compound & symmetry & functional & n(0) & electronic part of the relative permittivity (ε_el) & index of refraction at 589 nm & long-wavelength birefringence & birefringence at 589 nm & direct-transition absorption onset at α = 1 × 10⁴ cm⁻¹ [eV] \\
\hline
Tl2Ni3PdSe6 & P-3m1, trigonal & r2SCAN shifted to the HSE06 gap & 4.69 & 22.0 & 3.40 & 0.451 & 0.535 & 0.75 \\